[r2SCAN with HSE06 band edges] BaF6Sr2 in I4/mmm, Sr interstitial, in the growth regime where the defect forms most readily (remark: further charges may be stable): defect formation energy at mid-gap = -2.50 eV
[r2SCAN with HSE06 band edges] Sm(IO3)3 in P21/c, interstitial Li, in equilibrium with the phases into which the crystal would decompose (remark: further charges may be stable): defect formation energy at mid-gap = 0.99 eV
[r2SCAN with HSE06 band edges] ternary skutterudite Rh2Ge3Se3 in R-3, Rh vacancy, site 18f at 0.0 0.5 0.25, in the growth that favours it most: defect formation energy at mid-gap = 2.01 eV
[r2SCAN+rVV10 with HSE06 band edges] BaCuTe3Y in Cmcm, Y-on-Ba antisite, in the growth regime where the defect forms most readily: defect formation energy at mid-gap = 0.94 eV